First-principles data

formula	space group	method	result
LiEuAg2P2	P-3m1, No. 164	r²SCAN	unit-cell volume (6 atoms) 110.1 Å³; volume per atom 18.35 Å³
Cs2MnF4	I4/mmm	SevenNet-l3i5 (machine-learned potential)	unit-cell volume (14 atoms) 290.3 Å³; volume per atom 20.73 Å³
Sn2GeSe3	P-3m1, No. 164	rev-vdW-DF2	unit-cell volume (Z = 1) 160.0 Å³
Sn6S2PoTe3	C2/m	GGA-PBEsol	unit-cell volume 691.8 Å³; number of atoms in the cell 24
KAsSeS	Cc, No. 9	r2SCAN+rVV10	unit-cell volume 465.3 Å³; number of atoms in the cell 16
ZnSnO3	Cm, No. 8	GGA-PBE	unit-cell volume (20 atoms) 255.5 Å³
Na2Tl3PuO6	C2/m	r²SCAN	unit-cell volume 396.5 Å³; number of atoms in the cell 24
Ba2SrNb2O8	P21/m, No. 11	r²SCAN	unit-cell volume 436.0 Å³; number of atoms in the cell 26
Sc3InGa4O12	C2/m, No. 12	HSE	unit-cell volume (Z = 2) 444.6 Å³
InGeTe3	R-3, No. 148	r2SCAN+rVV10	unit-cell volume (hexagonal axes, 30 atoms) 954.3 Å³
cubic SrF2	-	GGA-PBE	unit-cell volume (12 atoms) 200.9 Å³; volume per atom 16.74 Å³
SrPd5	P6/mmm	r²SCAN	unit-cell volume 111.3 Å³; number of formula units Z 1; volume per atom 18.56 Å³